At the r2SCANh level, Sr2CdAs2 [Cmc21] shows a volume of the unit cell of 578.6 Å³, a number of formula units Z of 4 and a volume per atom of 28.93 Å³. At the PBE level, LaSeBr [Pnma] shows a unit cell volume (12 atoms) of 337.6 Å³ and a volume per atom of 28.14 Å³. At the r2SCAN level, CoAu2AlO4 [P2/m] shows a unit-cell volume (8 atoms) of 88.24 Å³. According to HSE06, KLiMg2H6 [P312] has a cell volume of 146.3 Å³ and a number of atoms in the cell of 10. At the LDA level, Ga5AlSb5As [P3m1] shows a volume of the conventional unit cell (Z = 1) of 326.3 Å³. At the r2SCAN level, Hf2O(AsO4)2 [C2/m] shows a volume of the unit cell (52 atoms) of 728.0 Å³ and a volume per atom of 14.00 Å³. At the r2SCAN+D3(BJ) level, In2SbAs [P-4m2] shows a cell volume of 125.2 Å³, a number of formula units Z of 1 and a volume per atom of 31.31 Å³. At the PET-OMat-S (machine-learned potential) level, ZnAl6SiN8 [Pm] shows a cell volume of 170.1 Å³, a number of atoms in the cell of 16 and a volume per atom of 10.63 Å³. At the r2SCAN level, Ir32In15B32P [C2/m] shows a unit-cell volume (160 atoms) of 2014 Å³. According to r2SCAN, MgCd3Ge2O8 [R-3m] has a conventional cell volume (hexagonal axes) of 501.1 Å³ and a number of atoms in the cell of 42. At the PET-MAD-S 1.6 (machine-learned potential) level, AgGaTe2 [P3m1] shows a unit-cell volume of 125.6 Å³ and a number of atoms in the cell of 4. At the PBEsol level, β-PdCu shows a conventional cell volume (Z = 1) of 25.99 Å³. At the r2SCAN level, Sc3RhIr2 [P-3m1] shows a unit cell volume (12 atoms) of 198.7 Å³. At the LDA level, KAgO2 [Cmcm] shows a unit-cell volume of 274.1 Å³ and a number of atoms in the cell of 16. According to PET-OMAD-S (machine-learned potential), MgLaAg2 [P63/mmc] has a unit cell volume of 188.5 Å³ and a number of formula units Z of 2. At the MACE-MPA-0 (machine-learned potential) level, In5NAs2Sb2 [Cm] (remark: doubtful: this method may have relaxed the cell to another structure than the given one) shows a volume of the conventional unit cell (20 atoms) of 593.6 Å³. According to PBE, Ni2AuSn [F-43m] has a cell volume (16 atoms) of 244.5 Å³. According to r2SCAN, Ba4Fe4O11 [Amm2] has a volume of the conventional unit cell of 502.4 Å³ and a number of atoms in the cell of 38. According to PET-MAD-S 1.6 (machine-learned potential), CsKCl2 [Cmcm] has a volume of the conventional unit cell of 573.9 Å³ and a number of formula units Z of 4. At the r2SCAN level, ZrNiCu2 [I4/mmm] shows a unit cell volume (8 atoms) of 110.6 Å³ and a volume per atom of 13.82 Å³. According to r2SCAN, ZrFeIrIn [F-43m] has a unit cell volume of 270.1 Å³ and a number of atoms in the cell of 16. According to r2SCAN, Sc3Pt4In [R-3m] has a unit cell volume (hexagonal axes) of 424.3 Å³ and a number of atoms in the cell of 24. According to r2SCAN, CuAl2 [P21/m] has a cell volume (Z = 2) of 85.11 Å³ and a volume per atom of 14.19 Å³. At the r2SCAN level, SrO2 [C2] shows a unit cell volume (42 atoms) of 638.4 Å³.